Calculated properties

DFT-PBEsol predicts that Be3MgS2Se2 (R3m) has an elastic tensor component C13 of 36.91 GPa, an elastic tensor component C33 of 171.4 GPa, an elastic tensor component C44 of 19.41 GPa, an isotropic Poisson ratio (VRH) of 0.303, a longitudinal sound speed in the polycrystalline material of 6.034 km s⁻¹ and a shear sound speed (polycrystalline) of 3.206 km s⁻¹.